Calculated properties

Within PBE+U, B6Co12Gd in R-3m is found to have a cell volume V (hexagonal axes, Z = 3) of 566.0 Å³ and a volume per atom of 9.930 Å³.

CuSb3V2 in P-4m2 was studied in r2SCAN meta-GGA, where its volume of the unit cell (Z = 1) equals 110.6 Å³ and its volume per atom equals 18.44 Å³.

Within DFT (PBEsol), Cd3Fe2Y4 in P2/m is found to have a cell volume of 198.8 Å³ and a number of formula units Z of 1.

ClCs2GaH4 in P4/mmm was studied in vdW-DF3-opt1, where its conventional cell volume equals 205.3 Å³, its number of atoms in the cell equals 8 and its volume per atom equals 25.66 Å³.

Br4CdPb in P2/c was studied in r²SCAN+rVV10, where its unit cell volume equals 368.0 Å³ and its number of formula units Z equals 2.

Within DFT (PBEsol), BaMgSi in P4/nmm is found to have a unit cell volume of 163.4 Å³ and a number of formula units Z of 2.

Within r2SCAN meta-GGA, Co3Mn2Si in Cmmm is found to have a cell volume of 267.6 Å³ and a number of atoms in the cell of 24.

ordered Mg0.5Zn0.5Se in R3m was studied in DFT (PBE), where its cell volume (hexagonal axes, 12 atoms) equals 302.9 Å³.

Within SCAN, Al6As2PSb3 in Cm is found to have a volume of the conventional unit cell of 613.0 Å³ and a number of atoms in the cell of 24.

Within PBE+D3, rhombohedral Bi2Se3 in R-3m is found to have a unit cell volume (hexagonal axes, Z = 3) of 434.1 Å³.

Within r²SCAN+rVV10, Hg2CdZnS4 in Pm is found to have a unit-cell volume of 190.0 Å³ and a number of atoms in the cell of 8.

Within PET-OMAD-S (machine-learned potential), AgW in Pmma is found to have a volume of the unit cell of 63.91 Å³ and a number of atoms in the cell of 4.

Within optB88-vdW, W2Nb2Te5Se3 in Pm is found to have a unit-cell volume of 309.7 Å³, a number of formula units Z of 1 and a volume per atom of 25.81 Å³.

Within DFT (PBE), As2MgSi in R-3m is found to have a cell volume V (hexagonal axes, 12 atoms) of 234.4 Å³.

AsK3 in Fm-3m was studied in r²SCAN+rVV10, where its cell volume V equals 510.1 Å³ and its number of atoms in the cell equals 16.

CoNi3Si8 in R-3m was studied in GFN1-xTB (tight binding), where its volume of the unit cell (hexagonal axes, Z = 3) equals 523.8 Å³.

Within r2SCAN meta-GGA, InSn2 in C2/m is found to have a volume of the unit cell of 161.6 Å³ and a number of formula units Z of 2.

Within r2SCAN meta-GGA, C11b NbSi2 in I4/mmm is found to have a cell volume of 87.90 Å³ and a number of atoms in the cell of 6.

As4Au2Ba3Cd2 in P-3m1 was studied in MACE-MPA-0 (machine-learned potential), where its cell volume equals 310.3 Å³, its number of atoms in the cell equals 11 and its volume per atom equals 28.21 Å³.

Be2Si2AsP3 in C2 was studied in r2SCAN meta-GGA, where its unit-cell volume equals 275.7 Å³ and its number of formula units Z equals 2.

Within PET-OMAD-S (machine-learned potential), Al2As3In2P in Pmm2 is found to have a volume of the conventional unit cell of 197.6 Å³, a number of formula units Z of 1 and a volume per atom of 24.70 Å³.

Within r²SCAN+rVV10, Mg3Rb2Te4 in C222 is found to have a cell volume of 634.3 Å³ and a number of formula units Z of 2.

CsAuZnTe2 in Cmme was studied in HSE06 hybrid DFT, where its cell volume V (Z = 4) equals 719.1 Å³.

Al3CuY2 in Cm was studied in HSE06 hybrid DFT, where its unit-cell volume equals 245.4 Å³ and its number of formula units Z equals 2.